DFT results

Calculations on CeAs2P3 (P21/m) with r2SCAN yield a plasma frequency of 0.42 eV, a rms Fermi velocity of 1.96 ×10⁵ m/s, a resistivity times mean free path of 583 ×10⁻¹⁶ Ω m², a lowest plasma frequency of 0.28 eV, a highest plasma frequency of 0.49 eV and a resistivity times mean free path along best axis of 457 ×10⁻¹⁶ Ω m².

Calculations on rhombohedral perovskite barium cerate with r2SCAN yield a calculated band gap of 2.52 eV. In experiments on BaCeO3 (Pnma), the optical gap is 3.1 eV (powder, onset of absorption edge, air-annealed, optical transmission).

Calculations on KBaYB2O6 (R3m, #160) with r2SCAN yield a distance to the next valence band of 0.50 eV.

Calculations on antifluorite Mg2Ge (Fm-3m) with HSE06 yield an electronic permittivity of 13.4, a refractive index of 3.66, a birefringence of 0.000, a reflectance below the gap of 0.326 and an electronic polarisability of 12.4 Å³ per formula unit. Measurements on it find an electronic permittivity of 13.9 and a refractive index of 3.9 (at 550 nm, approximate value).

Calculations on In3BAs4 (Pmm2, #25) with MS0 yield a volume of 24.2 Å³/atom.

Calculations on Pd2RhZr3 (Cmmm, #65) with r2SCAN yield a volume of 18.3 Å³/atom.

Calculations on the K 2p core level of KMoO3(IO3) (P21/c) (reference: potassium, in space group 229) with r2SCAN yield a binding energy from the valence band top of 290.53 eV, a binding energy shift of -4.07 eV, an initial state part of the shift of -5.68 eV and a screening part of the shift of 1.61 eV.

Calculations on Bi4SnAl2Zn (I-42m, #121) with LDA yield a volume of 32.4 Å³/atom.